Simulation summary

3C-SiC, carbon divacancy
functional: HSE06 hybrid DFT
remark: shallow levels aren't counted
highest stable q: 4 e
minimum stable defect charge q: 0 e

zircon-type HfSiO4, complex of interstitial H and interstitial H
functional: HSE06 hybrid DFT
remark: shallow levels aren't counted
highest stable q: 2 e
minimum stable defect charge q: -2 e